When BaKP (space group F-43m) is calculated with r2SCAN+rVV10, the cell volume V (Z = 4) is 438.4 Å³.

We ran PET-MAD-S 1.6+D3(BJ) (machine-learned potential) on BaHfN2 (space group R3m) and found that its cell volume V (hexagonal axes, 12 atoms) is 232.3 Å³.

When ZnGa2 (space group C2/m) is calculated with r²SCAN, the cell volume V (Z = 2) is 99.99 Å³.

We ran GGA-PBEsol on SnIn2HgP4 (space group P-42m) and found that its cell volume V (Z = 1) is 201.7 Å³.

We ran GGA-PBEsol on ordered GaP0.2As0.8 (space group R3m) and found that its cell volume V (hexagonal axes) is 664.1 Å³, its number of atoms in the cell is 30 and its volume per atom is 22.14 Å³.

When InScEr2O (space group P4/mmm) is calculated with SevenNet-l3i5 (machine-learned potential), the cell volume V (Z = 1) is 101.4 Å³ and the volume per atom is 20.28 Å³.

We ran WC on In3AlSr4 (space group Pm) and found that its cell volume V is 273.1 Å³ and its number of formula units Z is 1.

When ordered Cd0.25Hg0.75Te (space group I-42m) is calculated with r2SCAN+rVV10, the cell volume V (16 atoms) is 555.5 Å³.

When Al2Au4TiSc (space group P4/mmm) is calculated with GGA-PBEsol, the cell volume V (8 atoms) is 133.7 Å³.

We ran r²SCAN on Zn2MgSe3 (space group P-4m2) and found that its cell volume V is 286.4 Å³, its number of formula units Z is 2 and its volume per atom is 23.87 Å³.

We ran r²SCAN on InNb3 (space group P4/mmm) and found that its cell volume V (4 atoms) is 75.40 Å³.

We ran r2SCAN+rVV10 on Ga4Co (space group R-3m) and found that its cell volume V (hexagonal axes) is 244.8 Å³ and its number of atoms in the cell is 15.

We ran r²SCAN on LiNa2As (space group P6_3/mmc) and found that its cell volume V (Z = 2) is 171.8 Å³ and its volume per atom is 21.48 Å³.

We ran PET-OMAD-S (machine-learned potential) on Mg (space group R-3m) and found that its cell volume V (hexagonal axes) is 201.9 Å³ and its number of atoms in the cell is 9.

We ran PET-OMAD-S (machine-learned potential) on Zn4Pt3Pd (space group P4/mmm) and found that its cell volume V is 111.0 Å³ and its number of atoms in the cell is 8.

When ordered Al0.5Ga0.5As (space group Pm) is calculated with PET-OMAD-S (machine-learned potential), the cell volume V is 365.2 Å³ and the number of atoms in the cell is 16.

We ran r2SCAN+SOC on YScIn (space group P4/nmm) and found that its cell volume V is 162.1 Å³, its number of formula units Z is 2 and its volume per atom is 27.02 Å³.

We ran r²SCAN on Ni2BaP4 (space group Fddd) and found that its cell volume V (Z = 8) is 973.3 Å³.

When LuMgNO (space group P4/mmm) is calculated with r²SCAN, the cell volume V (4 atoms) is 47.48 Å³ and the volume per atom is 11.87 Å³.

We ran GGA-PBEsol on Ir2LiAs (space group Fm-3m) and found that its cell volume V (16 atoms) is 205.4 Å³.

When InAlZr2 (space group I4/mmm) is calculated with r2SCAN+SOC, the cell volume V is 164.8 Å³, the number of formula units Z is 2 and the volume per atom is 20.59 Å³.

When WIr2Rh (space group Cmcm) is calculated with r²SCAN, the cell volume V (Z = 4) is 228.9 Å³ and the volume per atom is 14.31 Å³.

We ran MACE-MPA-0 (machine-learned potential) on Al2SnGeO7 (space group Cm) and found that its cell volume V (22 atoms) is 261.4 Å³.

We ran r²SCAN on In3Cd2ZnP3Se3 (space group Cm) and found that its cell volume V is 626.0 Å³ and its number of atoms in the cell is 24.